Compound & Space group & Functional & Fermi-level DOS projected onto Zr 4d orbitals (per eV per Zr atom) & Fermi-level DOS projected onto Ti 3d orbitals (per eV per Ti atom) & Fermi-level DOS projected onto N 2p orbitals (per eV per N atom) \\
\hline
Ti₃Zr₃N & #227 & r²SCAN & 0.62 & 0.88 & 0.052 \\